| compound | symmetry | case | functional | remark | formation enthalpy [eV atom⁻¹] | lab value |
|---|---|---|---|---|---|---|
| elpasolite cesium sodium yttrium fluoride | Fm-3m | - | DFT (r2SCAN) | - | -3.60 | - |
| SrRh3As2 | C2/m | - | DFT (r2SCAN) | - | -0.78 | - |
| Hg5GaP2O | P-1 | - | r2SCAN+rVV10 | - | -0.40 | - |
| Si₀.₉₃₃Nb₀.₀₆₇C | F-43m | random solid solution | DFT (r2SCAN) | - | -0.21 | - |
| CuAu-ordered CuInTe2 | P-4m2 | - | DFT (r2SCAN) | - | -0.37 | CuInTe2 (I-42d): formation enthalpy -107.1 kJ/mol |
| Sc₃Ru₂Cu | P4/mmm | - | rev-vdW-DF2 | doubtful: it includes the strain energy of another functional's geometry | -0.55 | - |
| Mg₃Fe₃(PO₄)₄ | P1 | - | DFT (r2SCAN) | - | -2.41 | - |
| CuTa2Te4 | Pm | - | DFT (r2SCAN) | - | -0.34 | - |
| Si₃P₄ | P31c | - | PET-MAD-S 1.6 (machine-learned potential) | - | -0.04 | - |
| Ti₂N₂F | I4/mmm | - | DFT (r2SCAN) | - | -2.33 | - |
| Ba₄Al₃Ge₅ | P-6m2 | - | DFT (r2SCAN) | - | -0.57 | - |
| IrTaO4 | I41md | - | SevenNet-l3i5 (machine-learned potential) | - | -1.84 | - |
| WRu2VC4 | Pmm2 | - | r2SCAN-L | doubtful: it includes the strain energy of another functional's geometry | 0.02 | - |
| LaP₃O₉ (lanthanum metaphosphate) | Cc | - | DFT (r2SCAN) | - | -2.70 | - |
| TiW2Ga3 | Cmmm | - | DFT (r2SCAN) | - | -0.02 | - |
| V3Rh4Zn | Pmma | - | DFT (r2SCAN) | - | -0.42 | - |
| NbPd₂ | I4/mmm | - | r2SCAN+SOC | - | -0.39 | - |
| ZnGeAs₀.₂₁₄P₁.₇₈₆ | I-42d | random solid solution | DFT (r2SCAN) | - | -0.28 | - |
| YB | Cmcm | - | DFT (r2SCAN) | - | -0.45 | - |
| AgSO₃F (silver fluorosulfate) | P2₁ | - | DFT (r2SCAN) | - | -1.29 | - |
| Ti₆RuBi₂ | P-62m | - | DFT (r2SCAN) | - | -0.24 | - |
| Zr₂TiHfO₈ | C222 | - | hybrid DFT (HSE06) | doubtful: it includes the strain energy of another functional's geometry | -3.48 | - |
| Hf4Ru3Ir | I4/mmm | - | DFT (r2SCAN) | - | -0.88 | - |
| Ni₂PdPt₃ | P4/mmm | - | DFT (r2SCAN) | - | -0.12 | - |
| Sc4Sb3Se | Cmmm | - | DFT (r2SCAN) | - | -1.29 | - |
| Cs₆AgAu₂I₃ | C2/m | - | r2SCAN+rVV10 | - | -0.91 | - |
| TlRhF₆ | R-3 | - | WC | - | -1.61 | - |
| Rb₃PuBr₇ | Cm | - | r2SCAN+rVV10 | - | -1.80 | - |
| HgCu₃S₃Te | P3m1 | - | MACE-MPA-0 (machine-learned potential) | - | -0.11 | - |
| Ba₂Sr₂AsSbI₂ | P2/m | - | MACE-MPA-0 (machine-learned potential) | - | -1.46 | - |
| Bi₂MgO₆ (magnesium bismuthate) | P4₂/mnm | - | DFT (r2SCAN) | - | -1.39 | - |
| CaZn(NH₂)₂F₂ | Cmcm | - | hybrid DFT (HSE06) | - | -1.35 | - |